Simulation summary

half-Heusler LiMgP / r²SCANh / magnetic moment 0.00 μB per formula unit
SiHBr3 (P212121) / r²SCAN+D4 / magnetic moment 0.00 μB per formula unit
VS5 (C2/c) / r²SCAN+rVV10 / magnetic moment 0.00 μB per formula unit
Sc2MoO5 (P4/m) / DFT-r2SCAN / magnetic moment 0.00 μB per formula unit
RbNaMg2H6 (Fm-3m) / DFT-r2SCAN / magnetic moment 0.00 μB per formula unit
Cu2Mn3Te4 (Pbcn) / DFT-r2SCAN / magnetic moment 0.00 μB per formula unit
C15 TaV2 (Fd-3m) / r²SCAN+rVV10 / magnetic moment 0.00 μB per formula unit
Rb2OsBr6 (Fm-3m) / DFT (LDA) (remark: another spin order may be lower) / magnetic moment 2.02 μB per formula unit
Zr4ON4 (C2/m) / DFT-r2SCAN / magnetic moment 0.00 μB per formula unit
Dy2O2Te (I4/mmm) / DFT-r2SCAN (remark: 4f moments left out) / magnetic moment 0.00 μB per formula unit
filled skutterudite LaFe4As12 / DFT-r2SCAN / magnetic moment 0.95 μB per formula unit
Rb3FeH6 (Fm-3m) / N12 (remark: another spin order may be lower) / magnetic moment 1.0 μB per formula unit
NpCr2Ge2 (I4/mmm) / rMS-RPBEl (remark: another spin order may be lower) / magnetic moment 3.69 μB per formula unit
ScBi2FeO6 (R3) / r²SCAN+rVV10 (remark: another spin order may be lower) / magnetic moment 5.0 μB per formula unit
Pm4NiO7 (C2/m) / DFT-r2SCAN (remark: 4f moments left out) / magnetic moment 0.00 μB per formula unit
LaNiP2 (Pnma) / DFT-r2SCAN / magnetic moment 0.00 μB per formula unit